When orthorhombic Mg2BaO3 (Immm) is calculated with DFT (r2SCAN), the E(VB) − E(VB−1) is 0.41 eV.
We ran hybrid DFT (HSE06) on Zn on W's site in Sr2ZnWO6 (P21/c) (remark: The perfect crystal gains by a distortion that a defect or a carrier set off in another calculation, so it is probably unstable at 0 K, and these numbers are for the undistorted form) and found that its charge-state transition level (−4/−3) referenced to the VBM is 2.14 eV and its charge-state transition level (−4/−3) under the CBM is 2.44 eV.